* Bi2GeO5 [Cmc21], +0.75% biaxial strain in the (100) plane: DFT (PBEsol) lowest Γ-point phonon frequency excluding acoustic modes (imaginary reported as negative) 60.69 cm^-1, mean clamped-ion dielectric constant 5.410, direction-averaged n(0) 2.326
* Pt2Ni3Ge4 [P3m1]: MACE-MPA-0 (machine-learned potential) lowest Γ-point phonon frequency excluding acoustic modes (imaginary reported as negative) 47.86 cm^-1